Within PET-MAD-S 1.6 (machine-learned potential), BiIrSe in P2$_{1}$/c, monoclinic is found to have a unit cell volume (Z = 4) of 266.4 Å³.
NbVRb$_{2}$O$_{6}$ in Fm$\bar{3}$m, cubic was studied in LDA, where its cell volume equals 475.7 Å³ and its number of formula units Z equals 4.
GeSSe in P3m1, trigonal was studied in LDA, where its unit cell volume equals 60.43 Å³, its number of atoms in the cell equals 3 and its volume per atom equals 20.14 Å³.
WNbO$_{4}$ in Pmn2$_{1}$, orthorhombic was studied in GGA-PBEsol, where its conventional cell volume (Z = 2) equals 135.9 Å³.
AlAgTe$_{2}$ in I$\bar{4}$2d, tetragonal was studied in PBE0, where its unit cell volume equals 491.6 Å³ and its number of atoms in the cell equals 16.
Zr$_{12}$HfMg$_{3}$ in P4/mmm, tetragonal was studied in r²SCAN, where its unit-cell volume (16 atoms) equals 363.0 Å³ and its volume per atom equals 22.69 Å³.
LiYVO4 in P4/nmm was studied in r2SCAN+U, where its unit cell volume equals 154.3 Å³ and its number of formula units Z equals 2.
Within HSE, PdSn$_{3}$Ba in I4mm, tetragonal is found to have a unit cell volume of 271.2 Å³, a number of formula units Z of 2 and a volume per atom of 27.12 Å³.
Within r²SCAN, ordered Au$_{3}$In$_{0.75}$Ga$_{0.25}$ in P4/mmm, tetragonal is found to have a conventional cell volume (16 atoms) of 289.4 Å³.
CoV$_{3}$Ta$_{2}$ in R$\bar{3}$m, rhombohedral was studied in GGA-PBEsol, where its unit cell volume (hexagonal axes, Z = 3) equals 252.3 Å³.
half-Heusler PtMgSb was studied in r2SCAN-L, where its unit cell volume (12 atoms) equals 251.8 Å³.
BaNb3O8 in P21/m was studied in GGA-PBEsol, where its volume of the unit cell equals 361.9 Å³ and its number of atoms in the cell equals 24.